{"compound": "Ga₄P₃Sb", "space_group": "No. 38", "method": "PET-MAD-S 1.6+D3(BJ) (machine-learned potential)", "cell volume (16 atoms) [Å³]": 350.6}
{"compound": "CaO₁₂P₃V₂", "space_group": "No. 5", "method": "r2SCAN+U", "unit-cell volume (Z = 4) [Å³]": 910.1}
{"compound": "As₂GaIn₂Sb", "space_group": "No. 119", "method": "r2SCAN meta-GGA", "unit-cell volume (12 atoms) [Å³]": 343.2}
{"compound": "C₃La₄Se₃Y₂", "space_group": "No. 12", "method": "HSE06 hybrid DFT", "volume of the unit cell [Å³]": 555.5, "number of atoms in the cell": 24, "volume per atom [Å³]": 23.15}
{"compound": "TmCo4Sn6", "space_group": "I-42m", "method": "r2SCAN meta-GGA", "conventional cell volume (Z = 2) [Å³]": 410.3, "volume per atom [Å³]": 18.65}
{"compound": "Ag₂S₄SiTl₂", "space_group": "No. 72", "method": "r2SCAN+rVV10", "volume of the conventional unit cell [Å³]": 832.0, "number of atoms in the cell": 36, "volume per atom [Å³]": 23.11}
{"compound": "BaCu₂SeTe₃Ti", "space_group": "No. 1", "method": "GGA-PBEsol", "cell volume (Z = 1) [Å³]": 230.6, "volume per atom [Å³]": 28.83}
{"compound": "TaLiS2", "space_group": "P63/mmc", "method": "PET-MAD-S 1.6 (machine-learned potential)", "unit cell volume [Å³]": 151.0, "number of atoms in the cell": 8}
{"compound": "Ge₆S₅Se₇", "space_group": "No. 1", "method": "GGA-PBEsol", "cell volume V (Z = 1) [Å³]": 499.0}
{"compound": "CGePb₂", "space_group": "No. 115", "method": "PET-OMAD-S (machine-learned potential)", "cell volume V (Z = 2) [Å³]": 195.2, "volume per atom [Å³]": 24.40}
{"compound": "InN₄Sc₃", "space_group": "No. 139", "method": "GGA-PBEsol", "unit cell volume [Å³]": 184.2, "number of atoms in the cell": 16}
{"compound": "Pb4TeS3", "space_group": "Pm-3m", "method": "GGA-PBEsol", "volume of the unit cell (8 atoms) [Å³]": 223.5, "volume per atom [Å³]": 27.94}